Simulation summary

Q: What does SCAN give for LaSc2O4I (P4/mmm) (remark: doubtful: the cell isn't fully relaxed)?
A: The direction-averaged hole mass m_h (harmonic mean) is 0.599 m0.

Task: estimate the r²SCAN result for monoclinic Y4N2Te3 (C2/m).
Answer: direction-averaged hole mass m_h (harmonic mean) 0.339 m0

Task: estimate the PBEsol result for monoclinic MgZnMo2O8 (P2) (sheared by +2.25% between the [010] and [001] axes) (remark: doubtful).
Answer: direction-averaged hole mass m_h (harmonic mean) 2.309 m0

Q: What does r²SCAN give for triclinic Si4SeS5O2 (P1)?
A: The direction-averaged hole mass m_h (harmonic mean) is 1.638 m0, the Γ-point frequency of the computational cell's topmost phonon branch is 1033 1/cm and the alloy formation enthalpy from the C2 parent compounds Si2S3O and Si2Se3O is 2.115 meV/atom.

Q: What does LDA give for BaSrBiTaO6 (Cm)?
A: The direction-averaged hole mass m_h (harmonic mean) is 0.487 m0.

Task: estimate the r²SCAN result for rhombohedral Mg2LaTaO6 (R-3) (under uniaxial strain of +1% in the [11-20] direction) (remark: doubtful).
Answer: direction-averaged hole mass m_h (harmonic mean) 2.672 m0

Task: estimate the r²SCAN result for triclinic AlGa4NP4 (P1) (under biaxial strain of -0.8% in the (001) plane).
Answer: direction-averaged hole mass m_h (harmonic mean) 0.355 m0, elastic strain energy 1.466 meV/atom and mean biaxial stress (tension positive) -1.621 GPa

Task: estimate the r2SCAN+D3(BJ) result for monoclinic GaBiIn2S6 (Cm).
Answer: direction-averaged hole mass m_h (harmonic mean) 0.863 m0 and Γ-point frequency of the computational cell's topmost phonon branch 349.8 1/cm

Q: What does TPSS give for wurtzite cuprous hydride (under biaxial strain of +2.4% in the (0001) plane)?
A: The direction-averaged hole mass m_h (harmonic mean) is 0.480 m0.

Q: What does PBEsol+D3 give for AuS2Cl (C2221) (-0.5% uniaxial strain along [100])?
A: The direction-averaged hole mass m_h (harmonic mean) is 1.601 m0.

Task: estimate the r2SCAN+D3(BJ) result for hexagonal krypton (Kr) (P6_3/mmc) (under uniaxial strain of -1% in the [1-100] direction) (remark: doubtful: two programs disagree under rVV10).
Answer: direction-averaged hole mass m_h (harmonic mean) 2.239 m0

Task: estimate the M11-L result for Sr2Na2AsPO8 (Amm2) (remark: doubtful).
Answer: direction-averaged hole mass m_h (harmonic mean) 3.678 m0